Computed values

- YCa2SbO6 (space group No. 146): r2SCANh total spin moment 0.00 μB/formula unit
- Hf2ThN2 (space group No. 166): r²SCAN total spin moment 0.00 μB/formula unit
- Al4Ag8Sr (space group No. 139): r2SCAN+rVV10 total spin moment 0.00 μB/formula unit
- IrRb2O2F4 (space group No. 12): r²SCAN (remark: other calculations of this phase find no net moment) total spin moment 1.00 μB/formula unit
- AgNaTe (space group No. 62): r2SCAN+rVV10 total spin moment 0.00 μB/formula unit
- Ca3Li4Si2N6 (space group No. 12): r²SCAN total spin moment 0.00 μB/formula unit
- Ag2CO3 (space group No. 12): optB86b-vdW total spin moment 0.00 μB/formula unit
- γ-CaP2O6: r²SCAN total spin moment 0.00 μB/formula unit